First-principles data

| Formula | Symmetry | System | Theory | Result |
|---|---|---|---|---|
| MgTi3N4 | Cmmm | (201) surface | RPBE | RPBE molecular adsorption energy of H2O -0.35 eV |
| KLiZnTe2 | I-4m2 | - | r²SCAN+D3(BJ)-ATM | average volume per atom 27.9 Å³/atom |
| Bi2Sb2Te | R-3m | - | G₀W₀@r²SCAN | hot-electron lifetime at 2 eV (G0W0) 9.5 fs; G0W0 electron inelastic scattering length at 2 eV 11.2 nm; G0W0 electron inelastic scattering length at 5 eV 1.9 nm; G0W0 hole lifetime at 2 eV 6.9 fs; G0W0 hole inelastic mean free path at 2 eV 7.2 nm |
| V6RhPd | Pm-3 | - | r²SCAN | magnetic moment 0.00 μB per atom |
| HfTaC2 | P4/mmm | (110) surface plane | the study of adsorption in HSE06 (starting from r²SCAN's structures) | adsorption energy E_ads of H at the HSE06 level 0.07 eV; adsorption energy E_ads of N at the HSE06 level 0.34 eV; HSE06 adsorption energy difference ΔE_H* − ΔE_N* -0.28 eV |
| Li6WO6 | R-3 | - | r²SCAN | hole effective mass in the ab plane 3.2 m0; hole effective mass along c 4.2 m0 |
| Ba2NdRuO6 | Fm-3m | - | r²SCAN | average volume per atom 15.4 Å³/atom |
| Mn3GaN (manganese gallium nitride) | Pm-3m | (111) surface plane, terminated by half a layer of N, with Mn3Ga beneath | r²SCAN | direction-averaged surface stress (tensile positive) 1.3 N/m |